Calculations on SrPdAl4 (space group Pmma) with r²SCAN yield a unscreened plasma energy of free electrons of 3.43 eV, a least unscreened plasma energy over polarisations of 2.88 eV, a lowest plasmon of 13.74 eV, a plasmonic quality −ε1/ε2 at 633 nm of 0.05, a sunlight absorbed by an opaque piece of 41 % and a daylight through a 10 nm film of 15 %. Calculations on Ru₃Ir₇ (space group No. 12) with r²SCAN yield a unscreened plasma energy of free electrons of 8.96 eV, a least unscreened plasma energy over polarisations of 8.63 eV, a plasmonic quality −ε1/ε2 at 633 nm of 0.56, a sunlight absorbed by an opaque piece of 21 %, a daylight through a 10 nm film of 8 % and a width of hyperbolic range of 0.00 eV. Calculations on ZrMn₂C₂ (space group No. 164) with r²SCAN yield a unscreened plasma energy of free electrons of 4.02 eV, a least unscreened plasma energy over polarisations of 2.44 eV, a lowest plasmon of 16.01 eV, a plasmonic quality −ε1/ε2 at 633 nm of 0.03, a sunlight absorbed by an opaque piece of 45 % and a daylight through a 10 nm film of 28 %. With r²SCAN, we obtain for HoIrGe₂ (space group No. 71) a unscreened plasma energy of free electrons of 3.33 eV, a least unscreened plasma energy over polarisations of 2.38 eV, a lowest plasmon of 18.02 eV, a sunlight absorbed by an opaque piece of 51 %, a daylight through a 10 nm film of 30 % and a width of hyperbolic range of 0.00 eV. With r²SCAN, we obtain for ScCo8 (space group I4/mmm) a unscreened plasma energy of free electrons of 4.31 eV, a least unscreened plasma energy over polarisations of 4.12 eV, a lowest plasmon of 12.05 eV, a plasmonic quality −ε1/ε2 at 633 nm of 0.26, a sunlight absorbed by an opaque piece of 35 % and a daylight through a 10 nm film of 19 %. With r²SCAN, we obtain for Cu₄Au₅Ga (space group No. 123) a unscreened plasma energy of free electrons of 8.03 eV, a least unscreened plasma energy over polarisations of 7.62 eV, a plasmonic quality −ε1/ε2 at 633 nm of 2.2, a sunlight absorbed by an opaque piece of 19 %, a daylight through a 10 nm film of 43 % and a width of hyperbolic range of 0.00 eV. With r²SCAN, we obtain for Pd₃Pt₃Ag₂ (space group No. 12) a unscreened plasma energy of free electrons of 4.28 eV, a least unscreened plasma energy over polarisations of 3.93 eV, a plasmonic quality −ε1/ε2 at 633 nm of 0.79, a sunlight absorbed by an opaque piece of 27 %, a daylight through a 10 nm film of 23 % and a width of hyperbolic range of 0.00 eV. Calculations on LaRhAuSn₂ (space group No. 129) with r²SCAN yield a unscreened plasma energy of free electrons of 4.58 eV, a least unscreened plasma energy over polarisations of 3.44 eV, a lowest plasmon of 11.57 eV, a plasmonic quality −ε1/ε2 at 633 nm of 0.14, a sunlight absorbed by an opaque piece of 43 % and a daylight through a 10 nm film of 34 %. With r²SCAN, we obtain for CrPt2Sn4 (space group R-3m) a unscreened plasma energy of free electrons of 5.18 eV, a least unscreened plasma energy over polarisations of 3.77 eV, a lowest plasmon of 14.53 eV, a sunlight absorbed by an opaque piece of 39 %, a daylight through a 10 nm film of 20 % and a width of hyperbolic range of 0.00 eV. With r2SCAN+rVV10, we obtain for La₂YSnN (space group No. 123) a unscreened plasma energy of free electrons of 4.08 eV, a least unscreened plasma energy over polarisations of 4.02 eV, a lowest plasmon of 11.65 eV, a sunlight absorbed by an opaque piece of 51 %, a daylight through a 10 nm film of 37 % and a width of hyperbolic range of 0.00 eV. With r²SCAN, we obtain for Zr₅AlPb₃ (space group No. 193) a unscreened plasma energy of free electrons of 2.70 eV, a least unscreened plasma energy over polarisations of 1.90 eV, a lowest plasmon of 16.23 eV, a sunlight absorbed by an opaque piece of 48 %, a daylight through a 10 nm film of 24 % and a width of hyperbolic range of 0.00 eV. With r²SCAN, we obtain for Li₂MgPd₄Al (space group No. 166) a unscreened plasma energy of free electrons of 5.79 eV, a lowest plasmon of 15.33 eV, a plasmonic quality −ε1/ε2 at 633 nm of 0.73, a sunlight absorbed by an opaque piece of 29 %, a daylight through a 10 nm film of 33 % and a width of hyperbolic range of 0.00 eV. Calculations on Y₄PdGa₁₂ (space group No. 229) with r²SCAN yield a unscreened plasma energy of free electrons of 3.68 eV, a lowest plasmon of 14.43 eV, a plasmonic quality −ε1/ε2 at 633 nm of 0.19, a sunlight absorbed by an opaque piece of 33 %, a daylight through a 10 nm film of 15 % and a mean interband ε2 from 800 to 2500 nm of 59. With r²SCAN, we obtain for Ca₃PdAu₂Sn₃ (space group No. 189) a unscreened plasma energy of free electrons of 3.99 eV, a least unscreened plasma energy over polarisations of 3.91 eV, a lowest plasmon of 12.39 eV, a plasmonic quality −ε1/ε2 at 633 nm of 0.37, a sunlight absorbed by an opaque piece of 42 % and a daylight through a 10 nm film of 26 %. With r²SCAN, we obtain for SrPdPt₂Ge₂ (space group No. 164) a unscreened plasma energy of free electrons of 5.85 eV, a least unscreened plasma energy over polarisations of 1.84 eV, a lowest plasmon of 13.70 eV, a plasmonic quality −ε1/ε2 at 633 nm of 0.31 and a sunlight absorbed by an opaque piece of 38 %. With r2SCAN+rVV10, we obtain for TaNbCTe₂ (space group No. 156) a unscreened plasma energy of free electrons of 2.39 eV, a least unscreened plasma energy over polarisations of 0.98 eV, a lowest plasmon of 19.99 eV, a sunlight absorbed by an opaque piece of 51 %, a daylight through a 10 nm film of 32 % and a width of hyperbolic range of 0.00 eV. Calculations on GaSb₄Te₇ (space group No. 164) with r2SCAN+rVV10 yield a unscreened plasma energy of free electrons of 1.56 eV, a least unscreened plasma energy over polarisations of 0.97 eV, a lowest plasmon of 16.30 eV, a sunlight absorbed by an opaque piece of 35 %, a daylight through a 10 nm film of 8 % and a width of hyperbolic range of 0.00 eV. With r²SCAN, we obtain for Sc3AgAu2 (space group P-3m1) a unscreened plasma energy of free electrons of 4.43 eV, a least unscreened plasma energy over polarisations of 4.16 eV, a lowest plasmon of 11.68 eV, a plasmonic quality −ε1/ε2 at 633 nm of 0.46, a sunlight absorbed by an opaque piece of 42 % and a daylight through a 10 nm film of 58 %. With r2SCAN+rVV10, we obtain for IrTeSe (space group P3m1) a unscreened plasma energy of free electrons of 4.70 eV, a least unscreened plasma energy over polarisations of 3.74 eV, a lowest plasmon of 9.27 eV, a sunlight absorbed by an opaque piece of 47 %, a daylight through a 10 nm film of 38 % and a width of hyperbolic range of 0.00 eV. With r²SCAN, we obtain for HfZr₃Sn₂C₂ (space group No. 156) a unscreened plasma energy of free electrons of 4.82 eV, a least unscreened plasma energy over polarisations of 3.22 eV, a lowest plasmon of 16.95 eV, a sunlight absorbed by an opaque piece of 46 %, a daylight through a 10 nm film of 27 % and a width of hyperbolic range of 0.00 eV. Calculations on Pd₅P₂ (space group No. 15) with r²SCAN yield a unscreened plasma energy of free electrons of 2.78 eV, a least unscreened plasma energy over polarisations of 2.50 eV, a lowest plasmon of 18.53 eV, a plasmonic quality −ε1/ε2 at 633 nm of 0.16, a sunlight absorbed by an opaque piece of 44 % and a daylight through a 10 nm film of 31 %. With r²SCAN, we obtain for CaPd₂Zn₉ (space group No. 141) a unscreened plasma energy of free electrons of 4.18 eV, a least unscreened plasma energy over polarisations of 4.09 eV, a lowest plasmon of 11.69 eV, a plasmonic quality −ε1/ε2 at 633 nm of 0.91, a sunlight absorbed by an opaque piece of 26 % and a daylight through a 10 nm film of 28 %. Calculations on LaMgAg (space group No. 187) with r²SCAN yield a unscreened plasma energy of free electrons of 3.26 eV, a least unscreened plasma energy over polarisations of 3.20 eV, a lowest plasmon of 10.47 eV, a plasmonic quality −ε1/ε2 at 633 nm of 1.1, a sunlight absorbed by an opaque piece of 32 % and a daylight through a 10 nm film of 37 %. Calculations on LaZn₂Ga₂ (space group No. 139) with r²SCAN yield a unscreened plasma energy of free electrons of 5.11 eV, a least unscreened plasma energy over polarisations of 5.04 eV, a lowest plasmon of 13.42 eV, a sunlight absorbed by an opaque piece of 42 %, a daylight through a 10 nm film of 20 % and a width of hyperbolic range of 0.00 eV. Calculations on PtCuSi (space group F-43m) with r²SCAN yield a unscreened plasma energy of free electrons of 8.59 eV, a lowest plasmon of 20.51 eV, a plasmonic quality −ε1/ε2 at 633 nm of 4.3, a sunlight absorbed by an opaque piece of 18 %, a daylight through a 10 nm film of 51 % and a mean interband ε2 from 800 to 2500 nm of 26. Calculations on AuGaBi₃ (space group No. 46) with r2SCAN+rVV10 yield a unscreened plasma energy of free electrons of 3.98 eV, a least unscreened plasma energy over polarisations of 2.79 eV, a lowest plasmon of 13.19 eV, a plasmonic quality −ε1/ε2 at 633 nm of 0.56, a sunlight absorbed by an opaque piece of 27 % and a daylight through a 10 nm film of 17 %. With r²SCAN, we obtain for La2Ga2Al (space group P4/mbm) a unscreened plasma energy of free electrons of 2.97 eV, a least unscreened plasma energy over polarisations of 2.89 eV, a lowest plasmon of 12.59 eV, a plasmonic quality −ε1/ε2 at 633 nm of 0.09, a sunlight absorbed by an opaque piece of 41 % and a daylight through a 10 nm film of 19 %. Calculations on Ni₃Ir₂B₂ (space group No. 12) with r²SCAN yield a unscreened plasma energy of free electrons of 4.09 eV, a least unscreened plasma energy over polarisations of 3.42 eV, a lowest plasmon of 23.57 eV, a plasmonic quality −ε1/ε2 at 633 nm of 0.32, a sunlight absorbed by an opaque piece of 37 % and a daylight through a 10 nm film of 27 %. Calculations on Ag₃Zn₂ (space group No. 15) with r²SCAN yield a unscreened plasma energy of free electrons of 8.11 eV, a least unscreened plasma energy over polarisations of 7.48 eV, a plasmonic quality −ε1/ε2 at 633 nm of 2.2, a sunlight absorbed by an opaque piece of 16 %, a daylight through a 10 nm film of 36 % and a width of hyperbolic range of 0.00 eV. With r²SCAN, we obtain for MgPdSn (space group No. 189) a unscreened plasma energy of free electrons of 5.06 eV, a least unscreened plasma energy over polarisations of 4.69 eV, a lowest plasmon of 13.66 eV, a plasmonic quality −ε1/ε2 at 633 nm of 0.33, a sunlight absorbed by an opaque piece of 35 % and a daylight through a 10 nm film of 27 %. Calculations on CuZn₂ (space group No. 12) with r²SCAN yield a unscreened plasma energy of free electrons of 8.96 eV, a least unscreened plasma energy over polarisations of 8.55 eV, a lowest plasmon of 12.26 eV, a plasmonic quality −ε1/ε2 at 633 nm of 1.0, a sunlight absorbed by an opaque piece of 22 % and a daylight through a 10 nm film of 34 %. Calculations on La2NiPd3Al2 (space group P3m1) with r²SCAN yield a unscreened plasma energy of free electrons of 4.62 eV, a least unscreened plasma energy over polarisations of 3.49 eV, a lowest plasmon of 12.17 eV, a plasmonic quality −ε1/ε2 at 633 nm of 0.12, a sunlight absorbed by an opaque piece of 40 % and a daylight through a 10 nm film of 35 %.